Simulation summary

r²SCAN run on Y5GeS5 [C2/m, no. 12] finished: C46 = -0.3 GPa
r²SCAN run on CePtSn [Pnma, no. 62] finished: C44 = 44.2 GPa, C55 = 37.5 GPa, C66 = 38.6 GPa
r²SCAN run on Mg4RhAu [C2/m, no. 12] finished: C44 = 61.7 GPa, C55 = 45.7 GPa, C66 = 63.4 GPa, C15 = -29.2 GPa, C25 = -5.9 GPa, C35 = 19.3 GPa
r2SCAN+U run on perovskite manganese titanate finished: C11 = 371 GPa, C12 = 126 GPa, C13 = 155 GPa, C22 = 359 GPa, C23 = 114 GPa, C33 = 333 GPa
r²SCAN run on CaLa2Co [R-3m, no. 166] finished: C11 = 43.7 GPa, C12 = 20.8 GPa, C13 = 11.5 GPa, C33 = 34.9 GPa, C44 = 5.2 GPa, C14 = 2.8 GPa
r2SCAN+U run on SrCuNi2F8 [Cmmm, no. 65] finished: C11 = 193 GPa, C12 = 17.0 GPa, C13 = 85.7 GPa, C22 = 140 GPa, C23 = 30.7 GPa, C33 = 173 GPa
r²SCAN run on K3CuO2 [P41212, no. 92] finished: C11 = 63.4 GPa, C12 = 23.8 GPa, C13 = 21.1 GPa, C33 = 45.3 GPa, C44 = 14.1 GPa, C66 = 14.3 GPa
r²SCAN run on Hf3C2O [C2/m, no. 12] finished: C11 = 431 GPa, C12 = 132 GPa, C13 = 121 GPa, C22 = 463 GPa, C23 = 111 GPa, C33 = 458 GPa
r²SCAN run on SrSc2Si3O10 [P21/m, no. 11] finished: C11 = 214 GPa, C12 = 76.6 GPa, C13 = 77.4 GPa, C22 = 171 GPa, C23 = 68.0 GPa, C33 = 234 GPa
r²SCAN run on Y3SiO [Pnma, no. 62] finished: C44 = 54.7 GPa, C55 = 57.0 GPa, C66 = 73.0 GPa
r²SCAN run on Ti3NbMn [C2/m, no. 12] finished: C46 = -6.6 GPa
r²SCAN run on Ca2Zn3 [Cmcm, no. 63] finished: C44 = 19.7 GPa, C55 = 28.2 GPa, C66 = 23.3 GPa
r2SCAN+rVV10 run on BaLaAgS3 [Pnma, no. 62] finished: C11 = 77.0 GPa, C12 = 27.3 GPa, C13 = 33.0 GPa, C22 = 110 GPa, C23 = 37.0 GPa, C33 = 68.4 GPa
r²SCAN run on HfCrB4 [Cmmm, no. 65] finished: C11 = 622 GPa, C12 = 82.7 GPa, C13 = 111 GPa, C22 = 603 GPa, C23 = 119 GPa, C33 = 470 GPa
r²SCAN run on La2CoPt3Si4 [P-4m2, no. 115] finished: C11 = 242 GPa, C12 = 75.0 GPa, C13 = 109 GPa, C33 = 218 GPa, C44 = 84.3 GPa, C66 = 48.3 GPa
r²SCAN run on Mg2HfZn6 [Immm, no. 71] (remark: elastically unstable) finished: C11 = 119 GPa, C12 = 54.6 GPa, C13 = 47.6 GPa, C22 = 162 GPa, C23 = 42.3 GPa, C33 = 159 GPa
r2SCAN+rVV10 run on C10H10Br2Cu2N2 [P-1] finished: C11 = 20.8 GPa, C12 = 12.2 GPa, C13 = 11.5 GPa, C22 = 27.5 GPa, C23 = 19.8 GPa, C33 = 46.1 GPa
r²SCAN run on RuRh2Al8 [Immm] finished: C44 = 117 GPa, C55 = 99.8 GPa, C66 = 70.6 GPa
r²SCAN run on HfTiRuRh [F-43m, no. 216] finished: C11 = 248 GPa, C12 = 184 GPa, C44 = 69.2 GPa
r2SCAN+rVV10 run on C12H12CdCl2N2 [C2/c, no. 15] finished: C44 = 3.1 GPa, C55 = 12.3 GPa, C66 = 3.9 GPa, C15 = 7.0 GPa, C25 = -1.0 GPa, C35 = 0.7 GPa
r²SCAN run on Cu2Au5In [I4/mmm, no. 139] finished: C11 = 179 GPa, C12 = 115 GPa, C13 = 131 GPa, C33 = 167 GPa, C44 = 38.6 GPa, C66 = 19.5 GPa
r²SCAN run on SrRh2(SeO3)4 [P2/m, no. 10] finished: C11 = 94.4 GPa, C12 = 42.1 GPa, C13 = 31.8 GPa, C22 = 190 GPa, C23 = 48.0 GPa, C33 = 91.1 GPa
r2SCAN+rVV10 run on CsEuBi [P4/nmm, no. 129] finished: C11 = 29.1 GPa, C12 = 6.4 GPa, C13 = 12.2 GPa, C33 = 26.8 GPa, C44 = 3.9 GPa, C66 = 11.9 GPa
r2SCAN+rVV10 run on Cs3Mg2Cl7 [I4/mmm] finished: C11 = 52.6 GPa, C12 = 17.6 GPa, C13 = 16.2 GPa, C33 = 52.3 GPa, C44 = 4.1 GPa, C66 = 21.6 GPa
r²SCAN run on La3Ga2Ge2 [C2/m, no. 12] finished: C11 = 137 GPa, C12 = 28.8 GPa, C13 = 31.4 GPa, C22 = 127 GPa, C23 = 52.7 GPa, C33 = 119 GPa
r²SCAN run on YZnSi [P-6m2, no. 187] finished: C11 = 216 GPa, C12 = 60.5 GPa, C13 = 37.3 GPa, C33 = 148 GPa, C44 = 67.9 GPa
r²SCAN run on HfNiGe [Pnma, no. 62] finished: C11 = 279 GPa, C12 = 115 GPa, C13 = 102 GPa, C22 = 270 GPa, C23 = 136 GPa, C33 = 297 GPa
r²SCAN run on Sr2GdCu2RuO8 [P4/mbm] finished: C11 = 311 GPa, C12 = 116 GPa, C13 = 77.0 GPa, C33 = 211 GPa, C44 = 52.2 GPa, C66 = 101 GPa
r²SCAN run on CaMg9Ga3 [C2/m, no. 12] finished: C46 = -0.6 GPa
r2SCAN+rVV10 run on Ag3As11 [Cm, no. 8] finished: C11 = 121 GPa, C12 = 21.8 GPa, C13 = 32.7 GPa, C22 = 62.5 GPa, C23 = 34.9 GPa, C33 = 65.8 GPa
r²SCAN run on LaIr2Sn2 [P21/m, no. 11] finished: C46 = -10.5 GPa
r²SCAN run on TiRhIrPt [Pmmm, no. 47] finished: C11 = 442 GPa, C12 = 208 GPa, C13 = 200 GPa, C22 = 446 GPa, C23 = 183 GPa, C33 = 461 GPa